Compound & Symmetry & System & Theory & Remark & Result & experimental value \\
\hline
rhombohedral Li$_{2}$CdCoF$_{6}$ & R3 & - & r2SCAN+U & - & energy above hull 39 meV/atom; density 4.49 g/cm³ & - \\
AlCr3O6 & P-3m1 & - & r2SCAN+U & - & formation energy -2.5 eV/atom & - \\
Ir(111) on Al2SiO5(001) (andalusite structure) & - & - & r2SCAN+rVV10 & this method failed a lab check: a work of adhesion's change between two substrates & work of separation 1.11 J/m²; work of adhesion (at most twice the metal's surface energy) 1.11 J/m²; contact angle 128 degrees & - \\
Cu2NiO4 & I41/a & - & r2SCAN+U and HSE06 & - & electronic permittivity 8.71; ionic permittivity 3.70; refractive index 2.95; birefringence 0.525; reflectance below the gap 0.244; electronic polarisability 11.6 Å³ per formula unit & - \\
Cs2Mg3I8 & C2/m & - & r2SCAN+rVV10 & - & field gradient Vzz (Cs) -8.23 ×10²¹ V/m²; field gradient's asymmetry (Cs) 0.17; quadrupole coupling size (Cs) 0.683 MHz; highest NQR line (Cs) 0.146 MHz & - \\
tetragonal Zr$_{5}$AgIn$_{4}$ & P4/mmm & - & DFT (r2SCAN) & - & formation energy -0.4 eV/atom & - \\
γ-ZrH & - & -0.8% equibiaxial strain in (001) & DFT (LDA) & - & lowest optical phonon at the zone centre (negative if imaginary) 142.8 cm⁻¹ & - \\
KFe2VCl8 & P-1 & - & r2SCAN+U+rVV10 & - & nearest neighbours (Fe–Cl) 2.22 Å; nearest neighbours (V–Cl) 2.37 Å; nearest neighbours (K–Cl) 3.18 Å & - \\
film of gallium arsenide (110) on boron (11-20), coincidence cell 2 & - & - & r2SCAN+rVV10 & - & work of separation 1.68 J/m²; shortest distance across 2.00 Å; interface dipole 0.369 eV & - \\
monoclinic TaOBr$_{2}$I & C2/m & - & r2SCAN+D3(BJ) & - & formation energy -1.7 eV/atom & - \\
monoclinic LaSc$_{6}$InN$_{8}$ & C2/m & - & PET-OMAD-S (machine-learned potential) & - & formation energy -1.6 eV/atom & - \\
monoclinic RbAg$_{2}$CuTe$_{2}$ & C2/m & - & r2SCAN+rVV10 & - & quadrupole coupling size (Cu) 35.1 MHz; highest NQR line (Cu) 17.8 MHz & - \\
cubic CsAuGe$_{2}$Cl$_{6}$ & Pa-3 & - & DFT (r2SCAN) & - & volume 31 Å³/atom & - \\
CuCrGeS4 & Imma & - & DFT (r2SCAN) & - & electron effective mass 0.72 m_e & - \\
rhombohedral V$_{12}$Cr & R-3m & - & DFT (r2SCAN) & - & field gradient Vzz (Cr) 3.43 ×10²¹ V/m²; field gradient's asymmetry (Cr) 0.00; quadrupole coupling size (Cr) 12.4 MHz; highest NQR line (Cr) 6.22 MHz & - \\
monoclinic CsKZrS$_{3}$ & C2/c & Cr-for-Zr substitution (Cr$_{\mathrm{Zr}}$), at the defect's most favorable μ limit & r2SCAN+rVV10 with HSE06 band edges & further charges may be stable & formation energy with Fermi level in mid gap 0.62 eV & - \\
tetragonal FeCuP & P4/nmm & - & DFT (r2SCAN) & - & field gradient Vzz (Fe) -0.66 ×10²¹ V/m²; field gradient's asymmetry (Fe) 0.43; field gradient Vzz (Cu) -3.75 ×10²¹ V/m²; field gradient's asymmetry (Cu) 0.04; quadrupole coupling size (Cu) 20.0 MHz; highest NQR line (Cu) 9.98 MHz & - \\
rhombohedral InGaZnO$_{4}$ & R3m & -0.75% [1-100] uniaxial strain & DD-r2SCANH+SOC & - & theoretical band gap 4.0 eV & unstrained InGaZnO4 (R-3m): band gap = 3.5 eV (single crystal) \\
tetragonal HfZr$_{2}$As$_{2}$ & P4/mbm & - & DFT (r2SCAN) & - & plasma frequency 2.49 eV; rms Fermi velocity 3.66 ×10⁵ m/s; resistivity times mean free path 32.1 ×10⁻¹⁶ Ω m²; lowest plasma frequency 2.45 eV; highest plasma frequency 2.59 eV; resistivity times mean free path along best axis 29.0 ×10⁻¹⁶ Ω m² & - \\
tetragonal BaLa$_{2}$PtO$_{5}$ & P4/mbm & H in an interstitial position (H$_{\mathrm{i}}$) & r2SCAN with HSE06 band edges & - & transition level above valence band (+1/-1) 2.49 eV; transition level below conduction band (+1/-1) 1.18 eV & - \\
alpha-Al2O3 & R-3c & - & PBE0 & - & isotropic shear modulus 164 GPa; isotropic Young's modulus 405 GPa; isotropic Poisson's ratio 0.238; elastic constant C11 500 GPa; elastic constant C12 166 GPa; elastic constant C13 122 GPa & shear modulus = 162 GPa (isotropic average), Young's modulus = 390 GPa (99% Al2O3 ceramic), Poisson's ratio = 0.22 (ceramic, sintered), C11 = 497.35 GPa (trigonal, single crystal, 300 K), C12 = 162.8 GPa (trigonal (rhombohedral), single crystal), C13 = 116 GPa (corundum, 298 K) \\
trigonal GaB$_{2}$N$_{3}$ & P3m1 & - & DFT (r2SCAN) & - & lowest optical phonon at the zone centre (negative if imaginary) 207.0 cm⁻¹ & - \\
monoclinic Ni$_{2}$PdTe$_{3}$ & P2$_{1}$/m & - & r2SCAN+rVV10 & - & mean Bader basin volume (Ni) 12.4 Å³; mean Bader basin volume (Pd) 16.9 Å³; mean Bader basin volume (Te) 28.7 Å³ & - \\
rhombohedral CuGePS & R3m & temperature: 300 K & DFT (r2SCAN) & - & frequency below which heat is carried in 100 nm grains (50%) 81 cm-1; frequency below which heat is carried in 100 nm grains (90%) 138 cm-1 & - \\
monoclinic Pb$_{2}$WO$_{5}$ & C2/m & temperature: 300 & Boltzmann equation in r2SCAN+U & - & mean width of the phonons, as a share of their frequency, at 300 K by the Boltzmann equation in r2SCAN+U 25.04 % & - \\
tetragonal TiTaSn$_{4}$ & I4/mcm & - & DFT (r2SCAN) & - & states at the Fermi level 0.63 per eV per atom & - \\
Y3InO6 & R-3 & (21-34) surface, ending in Y2O2 over O & DFT (r2SCAN) & - & surface energy 1.3 J/m2 & - \\
Nd4Bi3 & I-43d & - & r2SCAN+rVV10 & - & shear modulus 31.4 GPa; Young's modulus 79.9 GPa; Poisson ratio 0.27; density 8.93 g/cm³; hydrostatic bulk modulus 58.7 GPa; universal anisotropy index 0.44 & - \\
Mg2OSe & Pmmn & Tm on Mg's site, site 2a at 0.25 0.25 0.17 & r2SCAN with HSE06 band edges & further charges may be stable & zero phonon line (hole capture at charge 0) 2.95 eV; relaxation energy (hole capture at charge 0) 0.47 eV; mean phonon energy (hole capture at charge 0) 36 meV; lower bound on the Huang Rhys factor (hole capture at charge 0) 13.0; classical barrier to nonradiative capture (hole capture at charge 0) 3.31 eV; emission peak if radiative (hole capture at charge 0) 2.49 eV & - \\
orthorhombic Pd$_{8}$In$_{2}$Ga & Immm & - & DFT (r2SCAN) & - & theoretical band gap 0.0 eV & - \\
rhombohedral Zn$_{2}$Cd$_{2}$SeTe$_{3}$ & R3m & (2,2) superlattice & DFT-PBEsol & - & electron effective mass 0.06 m_e & - \\
CsKV2Cl8 & R-3 & - & r2SCAN+U+rVV10 & - & magnetic moment 0.3 μB/atom & - \\